DFT results

When Pt2Ga3 (Pt → Au substitution at 4 of 8 Pt sites) is calculated with r2SCAN meta-GGA (remark: it fails the test of stability), the volume change on forming from the elements is -1.60 %, the heat of formation is -0.419 eV/atom and the energy above competing phases is 0.046 eV/atom.